[r2SCAN+rVV10] Cs4I3Cl (Cmmm): volume per atom = 52.7 Å³/atom
[r²SCAN] Nb4Ta3Mo2 (P-3m1), at 6 GPa: volume change = -2.763 %
[r²SCAN] CaAg5Ga2 (Immm): reflectivity for light of wavelength 450 nm = 61 %, reflectivity for light of wavelength 550 nm = 76 %, reflectivity for light of wavelength 633 nm = 78 %, reflectivity for light of wavelength 650 nm = 78 %
[r²SCAN] ordered InP0.875As0.125 (Pmmm), point defect Sn(In) (site 1 of 4), 1 in 16: lattice constant a = 3.894 Å, lattice parameter b = 7.812 Å, c lattice constant = 11.06 Å, average distance from the impurity site to the 6 nearest atoms = 2.745 Å, atomic volume change ΔΩ/Ω_0 = 0.189 %